1. rhombohedral Sc2Rh4ZnIn in R-3m, no. 166: r²SCAN conventional cell volume (hexagonal axes, Z = 3) 373.9 Å³
2. tetragonal BaAuIn2Si in I4mm, no. 107: WC volume of the unit cell (10 atoms) 245.9 Å³, volume per atom 24.59 Å³
3. orthorhombic MgCu2SiS2Se2 in Fmm2, no. 42: PET-OMAD-S (machine-learned potential) cell volume V 633.0 Å³, number of formula units Z 4
4. tetragonal W2Ni in I4/mmm, no. 139: PET-OMat-S (machine-learned potential) conventional cell volume (6 atoms) 87.50 Å³, volume per atom 14.58 Å³
5. LaRuSi3 in I4mm: r²SCAN volume of the conventional unit cell (10 atoms) 181.2 Å³
6. monoclinic In4Ge4Si4AsP3 in Cm, no. 8: r²SCAN+rVV10 unit-cell volume 747.8 Å³, number of formula units Z 2
7. Hf3Zr2TaN6 in P3m1: PET-OMAD-S (machine-learned potential) cell volume 135.6 Å³, number of formula units Z 1
8. orthorhombic LuAlF6 in C2221, no. 20: r²SCAN cell volume (32 atoms) 382.1 Å³, volume per atom 11.94 Å³
9. rhombohedral NaY3FeOs3O14 in R-3m, no. 166: r²SCAN+U volume of the conventional unit cell (hexagonal axes) 790.0 Å³, number of atoms in the cell 66
10. rhombohedral VTaCSi in R3m, no. 160: LDA cell volume (hexagonal axes, Z = 3) 149.2 Å³
11. rhombohedral W2Co3NiSi6 in R3m, no. 160: MACE-MPA-0 (machine-learned potential) volume of the unit cell (hexagonal axes, 36 atoms) 492.3 Å³, volume per atom 13.67 Å³
12. hexagonal lithium iodide in P63/mmc, no. 194: r²SCAN unit cell volume (4 atoms) 108.5 Å³
13. epsilon-ytterbium(III) sulfide: r²SCAN volume of the unit cell (hexagonal axes, 30 atoms) 731.1 Å³
14. monoclinic TlTaOBr2Cl2 in C2, no. 5: r²SCAN+rVV10 volume of the conventional unit cell 360.6 Å³, number of atoms in the cell 14, volume per atom 25.76 Å³
15. rhombohedral CuNbF6 in R-3, no. 148: r²SCAN unit cell volume (hexagonal axes) 328.8 Å³, number of formula units Z 3
16. cubic Hf2Ru6C in Fm-3m, no. 225: MACE-MPA-0 (machine-learned potential) unit cell volume (36 atoms) 517.4 Å³
17. orthorhombic YFeAsN in Cmcm, no. 63: r²SCAN cell volume 254.9 Å³, number of atoms in the cell 16
18. orthorhombic lithium metasilicate in Cmc21, no. 36: r²SCAN unit-cell volume 234.0 Å³, number of formula units Z 4
19. monoclinic MnV4O5 in C2/m, no. 12: r²SCAN+U unit-cell volume 204.2 Å³, number of atoms in the cell 20, volume per atom 10.21 Å³
20. Cd5HgZn2S8 in P3m1: PET-OMAD-S (machine-learned potential) cell volume V 374.5 Å³, number of atoms in the cell 16
21. rhombohedral KLiTa2O6 in R32, no. 155: MACE-MPA-0 (machine-learned potential) unit-cell volume (hexagonal axes) 372.0 Å³, number of formula units Z 3
22. monoclinic Zr2RuGa3 in Pm, no. 6: r²SCAN volume of the conventional unit cell 208.9 Å³, number of atoms in the cell 12
23. monoclinic SrPb5S6 in C2/m, no. 12: r²SCAN+rVV10 cell volume V 634.3 Å³, number of atoms in the cell 24
24. rhombohedral Cs4NaLiCo2F12 in R3m, no. 160: r²SCAN volume of the conventional unit cell (hexagonal axes) 982.0 Å³, number of formula units Z 3, volume per atom 16.37 Å³